Computed values

AMSET (r²SCAN's bands fitted to HSE06's, with spin-orbit coupling) predicts that GaPbSbO6 in #102 (temperature: 300, bands: hse06, carriers: electrons, doping: 19) has an AMSET-predicted Seebeck coefficient α at 300 K for 10¹⁹ cm⁻³ electron doping of -100 uV/K, a maximum n-type power factor at 300 K (AMSET) of 3.8 μW/(cm K²), a maximum n-type power factor along the best axis at 300 K (AMSET) of 4.3 μW/(cm K²), an n-type power factor anisotropy at 300 K (AMSET, best-axis peak over worst-axis value at the same doping) of 1.2 and a peak n-type ZT at 300 K with an assumed lattice thermal conductivity of 0.10.